Simulation summary

r2SCAN meta-GGA predicts that half-Heusler TbPtSb (600 K) has a lattice thermal conductivity of 2.4 W/(m K), an isotopically pure lattice thermal conductivity of 2.4 W/(m K), a lattice thermal conductivity in 100 nm grains of 1.8 W/(m K), a lattice thermal diffusivity of 1.4 mm²/s, an isochoric heat capacity of 1.72 MJ/(m³ K) and a heat capacity weighted anharmonic linewidth percent of frequency of 2.2.
r2SCAN meta-GGA gives Pd₂₁Ge₈ (I4₁/a) (300 K) (remark: metallic, and in good metals electrons carry most of the heat; the lattice part leaves out scattering by electrons, so may be too high) a lattice thermal conductivity (a) of 0.85 W/(m K), a lattice thermal conductivity (b) of 0.85 W/(m K) and a lattice thermal conductivity (c) of 0.80 W/(m K).